formula  space group  method  result
ordered CdS0.25Se0.5Te0.25  No. 121  AM05  unit cell volume (16 atoms) 458.1 Å³; volume per atom 28.63 Å³
B20 MnSi  P213  DFT (r2SCAN)  conventional cell volume (Z = 4) 94.72 Å³
titanium molybdenum germanide (Ti2MoGe2)  No. 12  PET-MAD-S 1.6 (machine-learned potential)  unit cell volume 158.9 Å³; number of formula units Z 2
potassium sodium gold oxide (K2NaAuO)  No. 123  DFT (r2SCAN)  cell volume (Z = 1) 126.5 Å³
La4YCu5  P4/mmm  PET-OMat-S (machine-learned potential)  unit cell volume 236.8 Å³; number of atoms in the cell 10
Rb2Li2AsBr  No. 160  DFT (PBE)  cell volume V (hexagonal axes) 697.8 Å³; number of formula units Z 3
indium gallium aluminum arsenide (InGaAlAs3)  No. 8  hybrid DFT (HSE06)  volume of the conventional unit cell (12 atoms) 295.6 Å³
Ca2Hg2CTe  P-6  MACE-MPA-0 (machine-learned potential)  cell volume V 433.8 Å³; number of atoms in the cell 18
gold gallium telluride (AuGaTe2)  No. 72  r2SCAN+rVV10  unit cell volume (16 atoms) 458.2 Å³
intermetallic Mn3Zn2  No. 139  DFT (r2SCAN)  volume of the unit cell 143.0 Å³; number of formula units Z 2
GaN (gallium nitride)  -  DFT (r2SCAN)  cell volume 45.76 Å³; number of formula units Z 2; volume per atom 11.44 Å³
potassium lead zinc arsenide (K2PbZnAs2)  No. 187  DFT (LDA)  cell volume 174.6 Å³; number of formula units Z 1; volume per atom 29.10 Å³
Cr4Ni15Zn  P4/mmm  DFT (r2SCAN)  cell volume 219.4 Å³; number of formula units Z 1
NaZnHgGaO4  No. 82  DFT (LDA)  unit cell volume (Z = 2) 211.2 Å³; volume per atom 13.20 Å³
intermetallic CaAu6Zn3  No. 1  DFT (r2SCAN)  unit-cell volume 185.8 Å³; number of formula units Z 1
manganese iron boride (Mn8Fe4B)  No. 227  DFT (PBE)  unit cell volume 1246 Å³; number of atoms in the cell 104